{"formula": "orthorhombic carbon (C)", "sg": "Fmmm", "case": "sheet, 2-layer stack", "xc": "rVV10", "cleavage energy [J/m2]": 0.44}
{"formula": "CdPSe3", "sg": "R-3", "case": "sheet, 1 layer", "xc": "rev-vdW-DF2", "cleavage energy [J/m2]": 0.27}
{"formula": "MoReS4", "sg": "Pm", "case": "sheet, 3 layers", "xc": "r2SCAN+D3(BJ)-ATM", "cleavage energy [J/m2]": 0.34}
{"formula": "monoclinic TaNbS2Se2", "sg": "Cm", "case": "sheet, 2-layer stack", "xc": "PBE+D3(BJ)", "cleavage energy [J/m2]": 0.58}
{"formula": "gamma-gallium(II) selenide", "case": "sheet, 1-layer", "xc": "PET-OMAD-S+D3(BJ) (machine-learned potential)", "cleavage energy [J/m2]": 0.48}
{"formula": "alpha-SnO", "sg": "P4/nmm", "case": "sheet, 4 layers", "xc": "rev-vdW-DF2", "cleavage energy [J/m2]": 0.42}
{"formula": "rhombohedral Sb2SeTe2", "sg": "R3m", "case": "sheet, 3-layer stack", "xc": "PET-OMat-S+D3(BJ) (machine-learned potential)", "cleavage energy [J/m2]": 0.50}
{"formula": "monoclinic ordered Zr0.5Ti0.5S3", "sg": "Pm", "case": "sheet, 2-layer stack", "xc": "PBE+D3(BJ)", "cleavage energy [J/m2]": 0.44}